Calculated properties

Crystal	Space group	System	Functional	Highest power factor over relaxation time (300 K) [×10¹⁰ W/(m K² s)]	Highest power factor over relaxation time (600 K) [×10¹⁰ W/(m K² s)]	Highest power factor over relaxation time (900 K) [×10¹⁰ W/(m K² s)]
InNi₂Zr₂Sb	#122	p-type carriers	HSE06 with spin–orbit coupling	24	47	62